compound & space group & theory & result \\
\hline
Sc4CoTe & P21/m & r²SCAN & N_3d(EF) of Sc in states/(eV·Sc atom) 0.61; N_3d(EF) of Co in states/(eV·Co atom) 0.23; N_5s(EF) of Te in states/(eV·Te atom) 0.010; N_5p(EF) of Te in states/(eV·Te atom) 0.041 \\
TiNi9Al2 & P4/mmm & r²SCAN & N_3d(EF) of Ti in states/(eV·Ti atom) 0.23; N_3d(EF) of Ni in states/(eV·Ni atom) 0.71; N_3p(EF) of Al in states/(eV·Al atom) 0.095 \\
Sc2VIr5B2 & P4/mbm & r²SCAN & N_3d(EF) of Sc in states/(eV·Sc atom) 0.056; N_3d(EF) of V in states/(eV·V atom) 0.76; N_5d(EF) of Ir in states/(eV·Ir atom) 0.23; N_2p(EF) of B in states/(eV·B atom) 0.058 \\
MnAu3Zn2 & P4/mmm & r²SCAN & N_3d(EF) of Mn in states/(eV·Mn atom) 0.33; N_5d(EF) of Au in states/(eV·Au atom) 0.059; N_3d(EF) of Zn in states/(eV·Zn atom) 0.005 \\